DFT (PBEsol) predicts that tetragonal Co1 Mn2 Ni1 (P4/mmm) has a volume of the unit cell (Z = 1) of 46.05 Å³.
DFT (PBE) predicts that SbAuPdSn (P3m1) has a volume of the unit cell of 91.02 Å³, a number of formula units Z of 1 and a volume per atom of 22.75 Å³.
DFT (r2SCAN) gives monoclinic Si4 Ti1 W1 Zr2 (Pm) a volume of the unit cell of 127.4 Å³ and a number of formula units Z of 1.
DFT (r2SCAN) gives cubic Pd3 S4 (Fd-3m) a volume of the unit cell of 1012 Å³ and a number of atoms in the cell of 56.
MACE-MPA-0 (machine-learned potential) gives rhombohedral O8 Zr5 (R-3m) a volume of the unit cell (hexagonal axes) of 547.0 Å³ and a number of formula units Z of 3.
DFT (r2SCAN) gives tetragonal Li1 Rb1 S2 Zn1 (I-4m2) a volume of the unit cell (Z = 2) of 216.0 Å³.
r2SCAN+rVV10 predicts that orthorhombic K2 Te2 Zn1 (Ibam) has a volume of the unit cell (Z = 4) of 694.4 Å³.
DFT (r2SCAN) gives TiPd2Al3 (P-3m1) a volume of the unit cell (Z = 1) of 90.18 Å³.
PET-OMat-S (machine-learned potential) gives tetragonal Cd2 S1 Se1 (I41/amd) a volume of the unit cell (16 atoms) of 356.8 Å³.
DFT (r2SCAN) gives monoclinic Cu1 Mn1 O5 V1 (C2/c) a volume of the unit cell of 379.5 Å³ and a number of atoms in the cell of 32.
DFT (r2SCAN) gives L12 Mn3Sb a volume of the unit cell (Z = 1) of 65.04 Å³ and a volume per atom of 16.26 Å³.
DFT (PBE) predicts that rock-salt titanium(III) nitride (Fm-3m) has a volume of the unit cell (8 atoms) of 76.69 Å³.